First-principles data

Task: estimate the DFT (r2SCAN) result for LiCa₂RuO₆ in I4/m.
Answer: volume of the unit cell (20 atoms) 219.7 Å³

Task: estimate the RPBE result for bilayer Ruddlesden-Popper Sr₃Mo₂O₇.
Answer: cell volume V (24 atoms) 338.1 Å³ and volume per atom 14.09 Å³

Task: estimate the DFT (r2SCAN) result for NaCu₂S₂ in I4/mmm.
Answer: unit cell volume (Z = 2) 173.9 Å³

Task: estimate the DFT (r2SCAN) result for K₂CePuO₆ in Fm3̄m.
Answer: cell volume V 633.6 Å³, number of formula units Z 4 and volume per atom 15.84 Å³

Task: estimate the r2SCAN+rVV10 result for Ga₂TiS₅ in Cm.
Answer: cell volume 3374 Å³, number of formula units Z 20 and volume per atom 21.09 Å³

Task: estimate the DFT-PBEsol result for Sc2PtGa3 in P3m1.
Answer: cell volume 104.3 Å³, number of formula units Z 1 and volume per atom 17.39 Å³

Task: estimate the rigid-ion Morse (force field) result for MgZn₂O₃ in Cmc2₁.
Answer: conventional cell volume 282.6 Å³ and number of atoms in the cell 24

Task: estimate the r2SCAN-L result for Ag₂LaZn₃ in P6/mmm.
Answer: volume of the unit cell 117.0 Å³ and number of formula units Z 1